Calculated properties

tetragonal RuLaGe in #129 was studied in optB88-vdW (remark: doubtful: it includes the strain energy of another functional's geometry), where its formation energy equals -0.6 eV/atom. hexagonal ReRaH9 in #194 was studied in DFT-r2SCAN, where its formation energy equals -0.3 eV/atom. SrCuAu in P-6m2 was studied in DFT-r2SCAN, where its formation energy equals -0.5 eV/atom. tetragonal AlNiFe2C in #123 was studied in DFT (LDA), where its formation energy equals -0.3 eV/atom. Within DFT-PBEsol, trigonal ordered Mg0.25Cd0.5Hg0.25Te in #156 is found to have a formation energy of -0.4 eV/atom. Within DFT-HSE06, monoclinic Ga3ScHO5 in #12 is found to have a formation energy of -2.1 eV/atom. Within DFT-r2SCAN, monoclinic CoMg2Cs3H9 in #12 is found to have a formation energy of -0.3 eV/atom. Within DFT-r2SCAN, trigonal Li2PdI6O18 in #143 is found to have a formation energy of -0.5 eV/atom.